First-principles data

When BaSr2MgTe4 (Imma) is calculated with CAM-B3LYP (remark: doubtful: it includes the strain energy of another functional's geometry), the total energy with respect to the P2/m configuration with 46% unlike-atom pairs is 0.068 meV per atom.